Calculations on orthorhombic CsU₂O₄F₅ (space group Cmcm, No. 63) with r2SCAN yield an energy above hull of 0.0 meV/atom, a cohesive energy of 5.76 eV/atom, a density of 5.55 g/cm³ and a formation energy with spin-orbit coupling of -3.494 eV/atom. Calculations on cubic La₄Ir₆O₁₉ (space group I23, No. 197) with r2SCAN yield an energy above hull of 19 meV/atom, a cohesive energy of 5.78 eV/atom, a density of 8.98 g/cm³, a formation energy with spin-orbit coupling of -1.923 eV/atom and a cohesive energy with spin-orbit coupling of 5.64 eV/atom. With r2SCAN+rVV10, we obtain for monoclinic C₁₂H₁₆Cs₂N₁₂O₁₆Zn (space group C2/m, No. 12) an energy above hull of 4 meV/atom, a cohesive energy of 4.89 eV/atom and a density of 2.48 g/cm³. With r2SCAN+rVV10, we obtain for bismuthinite (bismuth(III) sulfide) (space group Pnma, No. 62) an energy above hull of 0.0 meV/atom, a cohesive energy of 3.32 eV/atom, a density of 6.81 g/cm³ and a formation energy with spin-orbit coupling of -0.330 eV/atom. In experiments on Bi2S3 (Pnma), the cohesive energy is 1393.7 kJ/mol (298 K, enthalpy of atomisation at 298.15 K), the density is 6.78 g/cm³ (bismuthinite) and the formation enthalpy is -143.1 kJ/mol (orthorhombic, 298 K). With r2SCAN, we obtain for orthorhombic KIrTeO₆ (space group Imma, No. 74) an energy above hull of 6 meV/atom, a cohesive energy of 4.20 eV/atom, a density of 5.93 g/cm³ and a formation energy with spin-orbit coupling of -1.173 eV/atom. With r2SCAN+U, we obtain for monoclinic Ba₄CaPu₃O₁₂ (space group C2/m, No. 12) an energy above hull of 0.0 meV/atom and a density of 7.59 g/cm³. With r2SCAN, we obtain for monoclinic FrClF₄ (space group C2/c, No. 15) an energy above hull of 0.0 meV/atom, a density of 4.30 g/cm³ and a formation energy with spin-orbit coupling of -1.530 eV/atom. With r2SCAN, we obtain for rhombohedral SrCa₆Mg (space group R3̄m, No. 166) an energy above hull of 104 meV/atom, a cohesive energy of 1.92 eV/atom and a density of 1.73 g/cm³. Calculations on Li2MoBr6 (space group R-3) with r2SCAN+U+rVV10 yield an energy above hull of 32 meV/atom and a density of 4.27 g/cm³. Calculations on orthorhombic Bi₂GaTaO₇ (space group Imma, No. 74) with r2SCAN yield an energy above hull of 91 meV/atom, a cohesive energy of 5.21 eV/atom, a density of 9.16 g/cm³ and a formation energy with spin-orbit coupling of -1.912 eV/atom. With r2SCAN, we obtain for monoclinic Cs₂Rb₃KF₆ (space group C2/m, No. 12) an energy above hull of 16 meV/atom, a cohesive energy of 3.67 eV/atom and a density of 3.98 g/cm³. With r2SCAN, we obtain for orthorhombic BiCu₅S₄ (space group Pmmn, No. 59) an energy above hull of 98 meV/atom, a cohesive energy of 3.54 eV/atom, a density of 5.87 g/cm³ and a formation energy with spin-orbit coupling of -0.160 eV/atom. Calculations on triclinic C₁₆H₁₄S₂ (space group P1̄, No. 2) with r2SCAN+rVV10 yield an energy above hull of 484 meV/atom, a cohesive energy of 4.73 eV/atom and a density of 1.56 g/cm³. With r2SCAN, we obtain for orthorhombic ordered Ba₁.₅Sr₀.₅Si (space group Pmc2₁, No. 26) an energy above hull of 34 meV/atom, a cohesive energy of 3.30 eV/atom and a density of 4.10 g/cm³. With r2SCAN+U+rVV10, we obtain for monoclinic MnHCO₃ (space group P2₁/c, No. 14) an energy above hull of 72 meV/atom and a density of 3.16 g/cm³. Calculations on trigonal TlGdMo₂O₈ (space group P3̄m1, No. 164) with r2SCAN yield an energy above hull of 39 meV/atom, a cohesive energy of 5.73 eV/atom, a density of 4.76 g/cm³ and a formation energy with spin-orbit coupling of -2.372 eV/atom.